First-principles data

TeSeO₄ (Cc, no. 9) | r²SCAN+rVV10 | unit cell volume 362.6 Å³ | number of atoms in the cell 24
NbTe4I (P21/c) | r²SCAN+rVV10 | unit cell volume (48 atoms) 1604 Å³
La2PSe (P4/mmm) | PET-OMAD-S (machine-learned potential) | unit cell volume 108.5 Å³ | number of formula units Z 1
beta-LiAl (Fd-3m) | GGA-PBEsol | unit cell volume 253.6 Å³ | number of atoms in the cell 16
CsRbP₃ (Fmmm, no. 69) | r²SCAN+rVV10 | unit cell volume 1332 Å³ | number of formula units Z 8 | volume per atom 33.29 Å³
NdPO₄ (P6₂22, no. 180) | PET-OMat-S (machine-learned potential) | unit cell volume 284.8 Å³ | number of atoms in the cell 18
Mg₂Cd₂HgSe₅ (Imm2, no. 44) | PBEsol+D3 | unit cell volume 530.0 Å³ | number of formula units Z 2 | volume per atom 26.50 Å³
Fe₂Mn₃Pt₂Ni (Pmm2, no. 25) | GGA-PBEsol | unit cell volume 98.03 Å³ | number of atoms in the cell 8
TaNb₂WTe₈ (Imm2, no. 44) | rev-vdW-DF2 | unit cell volume (24 atoms) 625.7 Å³
TlErSe₂ (R-3m, no. 166) | r²SCAN+rVV10 | unit cell volume (hexagonal axes, 12 atoms) 334.6 Å³
YFe4Al8 (I4/mmm) | r²SCAN | unit cell volume (Z = 2) 379.9 Å³
rock-salt LaSe (Fm-3m) | LDA | unit cell volume 215.4 Å³ | number of formula units Z 4
MgCd₂Te₃ (Cc, no. 9) | r²SCAN+rVV10 | unit cell volume 820.1 Å³ | number of atoms in the cell 24
LiLaSe₂ (P-3m1, no. 164) | PET-OMAD-S (machine-learned potential) | unit cell volume 102.0 Å³ | number of formula units Z 1
MnFe₂F₈ (I-42m, no. 121) | r²SCAN (remark: not the ground state) | unit cell volume (22 atoms) 252.2 Å³
CsLiWO₄ (P31c, no. 159) | r²SCAN | unit cell volume (14 atoms) 273.3 Å³
Ba₃W₂N₆ (I4/mmm, no. 139) | r²SCAN | unit cell volume 367.1 Å³ | number of formula units Z 2
AlBSb₂ (P3m1, no. 156) | GGA-PBE | unit cell volume (Z = 1) 96.44 Å³ | volume per atom 24.11 Å³
Na₂Ti₄O₉ (P-3c1, no. 165) | r²SCAN+rVV10 | unit cell volume (Z = 2) 337.8 Å³
K₂Be(SO₄)₂ (C2, no. 5) | HSE | unit cell volume 383.2 Å³ | number of formula units Z 2 | volume per atom 14.74 Å³
cubic double perovskite Sr₂AlNbO₆ | r²SCAN | unit cell volume (40 atoms) 472.0 Å³
La₄NiPt₅Mn₂Si₈ (Fmm2, no. 42) | SevenNet-l3i5 (machine-learned potential) | unit cell volume (Z = 4) 1424 Å³
Ta₂Si (I4/mcm, no. 140) | GGA-PBEsol | unit cell volume (12 atoms) 189.7 Å³ | volume per atom 15.81 Å³
C₂₀H₂₄BrNO₃ (P1, no. 1) | r²SCAN+rVV10 | unit cell volume 449.8 Å³ | number of formula units Z 1 | volume per atom 9.180 Å³